First-principles data

[r2SCAN meta-GGA] BaCr2S4 [Pmmn]: E_f = -1.48 eV atom⁻¹
[r²SCAN+U] Li4CuNi3(PO4)4 [Pm]: E_f = -2.22 eV atom⁻¹
[PET-OMat-S (machine-learned potential)] SrCa2Ag [P4mm]: E_f = -0.14 eV atom⁻¹
[HSE06 hybrid DFT] NaBaAlH6 [F-43m] (remark: doubtful: it includes the strain energy of another functional's geometry): E_f = -0.36 eV atom⁻¹